CuAuBi₃ in P2₁/m, monoclinic; DFT-PBEsol; G_VRH 15.62 GPa; E_VRH 42.73 GPa; νH 0.368; speed of sound (longitudinal, polycrystalline) 2.501 km s⁻¹; transverse sound velocity vt of the polycrystalline aggregate 1.144 km s⁻¹; elastic Debye temperature θD 131.8 K
Ti₃Re₄Si in Pmmm, orthorhombic; PET-OMat-S (machine-learned potential); G_VRH 78.78 GPa; E_VRH 212.7 GPa; νH 0.350; speed of sound (longitudinal, polycrystalline) 5.136 km s⁻¹; transverse sound velocity vt of the polycrystalline aggregate 2.469 km s⁻¹; elastic Debye temperature θD 337.2 K
La3Pd4Ag4 in Immm; SevenNet-0 (machine-learned potential); G_VRH 14.79 GPa; E_VRH 41.86 GPa; νH 0.415; speed of sound (longitudinal, polycrystalline) 3.429 km s⁻¹; transverse sound velocity vt of the polycrystalline aggregate 1.308 km s⁻¹; elastic Debye temperature θD 157.1 K
MgHgZn₂S₄ in I4̄2m, tetragonal; PET-OMat-S (machine-learned potential); G_VRH 24.46 GPa; E_VRH 64.62 GPa; elastic modulus C11 78.39 GPa; elastic modulus C12 49.49 GPa; elastic modulus C13 50.54 GPa; elastic modulus C33 83.52 GPa